Within r²SCAN+rVV10, Ru3(CO)6Cl6·8H2O in P-1, no. 2 is found to have a mean Bader charge (Ru) of 1.18 e, a mean Bader charge (H) of 0.62 e, a mean Bader charge (C) of 1.11 e, a mean Bader charge (O) of -1.18 e and a mean Bader charge (Cl) of -0.60 e.